DFT results

* triclinic CaGe2O5: DFT-HSE06 longest distance from Ca to its first shell of neighbours 2.999 Å